[DFT (r2SCAN)] tetragonal Fe1 Ga1 Mg1 O4 [P4₁22, tetragonal] (remark: without LO-TO splitting): ω_max(Γ) = 719 cm-1
[MACE-MPA-0 (machine-learned potential)] tetragonal Eu1 Ga6 Ni1 [P4/mmm, tetragonal] (remark: without LO-TO splitting): ω_max(Γ) = 253 cm-1
[DFT (PBEsol)] tetragonal Ga1 In1 La1 Y1 [P4mm, tetragonal] (remark: without LO-TO splitting): ω_max(Γ) = 147 cm-1
[DFT (LDA)] tetragonal Pb1 Se2 [I4/mcm, tetragonal] (remark: without LO-TO splitting): ω_max(Γ) = 261 cm-1
[PET-MAD-S 1.6 (machine-learned potential)] cubic N1 Y3 Zn1 [Pm3̄m, cubic] (remark: without LO-TO splitting): ω_max(Γ) = 382 cm-1
[PET-OMat-S+D3(BJ) (machine-learned potential)] trigonal S [P3₂21, trigonal], uniaxial [0001] strain of -0.75% (remark: doubtful: it relaxed to a cell whose proportions differ from the given one's by over 8%; without LO-TO splitting): ω_max(Γ) = 496 cm-1; vs observed: unstrained S (orthorhombic (rhombic), Fddd): highest zone-centre phonon = 473 cm⁻¹ (polycrystal, 300 K, Raman-active Ag internal mode, Raman scattering)
[DFT (PBEsol)] tetragonal Ga2 Se1 Si1 [I4̄2d, tetragonal], +1% (100) biaxial strain, out-of-plane dimension fixed (remark: without LO-TO splitting): ω_max(Γ) = 395 cm-1
[DFT (r2SCAN)] trigonal H1 Mg1 P1 Ra1 [P3m1, trigonal] (remark: without LO-TO splitting): ω_max(Γ) = 1039 cm-1
[SevenNet-l3i5 (machine-learned potential)] Ta2Ni2AlIn [P-4m2] (remark: without LO-TO splitting): ω_max(Γ) = 279 cm-1
[DFT (PBEsol)] rhombohedral Ge1 La1 Ni2 [R3̄m, rhombohedral] (remark: without LO-TO splitting): ω_max(Γ) = 263 cm-1
[DFT (LDA)] NaZnF3 [R3c] (remark: without LO-TO splitting): ω_max(Γ) = 536 cm-1
[SevenNet-l3i5+D3(BJ) (machine-learned potential)] BiGaSb2S6 [R3m] (remark: without LO-TO splitting): ω_max(Γ) = 309 cm-1